DFT results

With HSE06, we obtain for ReNbBiO₆ (space group P2₁/c) a total spin moment per formula unit of 0.00 μB.
Calculations on MoSc₂O₆ (space group R3) with r2SCAN+rVV10 yield a total magnetic moment per formula unit of 0.00 μ_B.
With r²SCAN, we obtain for PbCo₂Re₆O₁₈ (space group R3̄m) (remark: another spin order may be lower) a total magnetic moment per formula unit of 1.57 μB.
With vdW-DF2, we obtain for CsCl-type PuSe (remark: another spin order may be lower) a total magnetic moment per formula unit of 6.00 μB.
With WC, we obtain for Rh₃Fe₅ (space group Im3̄m) a total spin moment per formula unit of 17.57 μB.
With optB88-vdW, we obtain for Rb2ZnNiCl6 (space group P-3m1) (remark: another spin order may be lower) a magnetic moment of 2.0 μB per formula unit.
Calculations on MoFeB (space group P-62m) with revPBE (remark: another spin order may be lower) yield a magnetic moment of 1.27 μB per formula unit.
Calculations on 3R-FeCuO₂ with r2SCAN+U (remark: in its own antiferromagnetic order) yield a total moment μ_tot of 0.00 μB per formula unit.